| Compound | Space group | expt. | Theory | Result |
|---|---|---|---|---|
| AlB2 | P6/mmm, No. 191 | bulk modulus 170 GPa | r²SCAN | bulk modulus 194 GPa |
| Pr3Pd7As4 | C2/m, No. 12 | - | r²SCAN | width of the hyperbolic range of photon energy 0.00 eV; chroma C* 2; lightness L* 72; redness a* -1; yellowness b* -1; least plasma energy over polarisations 2.18 eV |
| BaTiV2O8 | C2/m, No. 12 | - | r²SCAN | mean electron mass 1.30 m_e |
| AlB2-type HfB2 | P6/mmm, No. 191 | - | r²SCAN | percent change of axes for 1 percent of volume (a) 0.30; percent change of axes for 1 percent of volume (c) 0.39 |